Computed values

rhombohedral Al<sub>3</sub>Ga<sub>3</sub>InSb<sub>7</sub> in R3m by PET-OMAD-S (machine-learned potential) => conventional cell volume (hexagonal axes, Z = 3) 1244 Å³
monoclinic V<sub>8</sub>CuCa<sub>7</sub>O<sub>16</sub> in C2 by HSE => conventional cell volume 725.1 Å³, number of formula units Z 2
FeSi-type chromium monosilicide by optB86b-vdW => conventional cell volume (8 atoms) 95.92 Å³, volume per atom 11.99 Å³
Sr3Ni7N4 in Immm by r²SCAN => conventional cell volume (Z = 2) 441.0 Å³
tetragonal Ir<sub>2</sub>ThSi<sub>2</sub> in P4/nmm by r²SCAN => conventional cell volume 173.3 Å³, number of formula units Z 2
cubic SiSn in F-43m by WC => conventional cell volume 215.4 Å³, number of formula units Z 4
orthorhombic ZnSiN2 in Pna21 by PET-OMAD-S (machine-learned potential) => conventional cell volume (16 atoms) 164.4 Å³, volume per atom 10.27 Å³
monoclinic MoGaO<sub>3</sub> in C2/m by r2SCAN+U => conventional cell volume 240.0 Å³, number of atoms in the cell 20
CuAu-ordered AlGaN<sub>2</sub> by LAK => conventional cell volume 44.51 Å³, number of formula units Z 1
cubic Rh<sub>3</sub>NbB in Pm-3m by r²SCAN => conventional cell volume (5 atoms) 67.65 Å³, volume per atom 13.53 Å³
monoclinic SiS<sub>2</sub>F<sub>5</sub> in C2/m by LDA (remark: doubtful: it relaxed to a cell whose proportions differ from the given one's by over 8%) => conventional cell volume 213.8 Å³, number of atoms in the cell 16
tetragonal Co<sub>4</sub>Ti<sub>4</sub>Si<sub>7</sub> in I4/mmm by r²SCAN => conventional cell volume (60 atoms) 754.2 Å³, volume per atom 12.57 Å³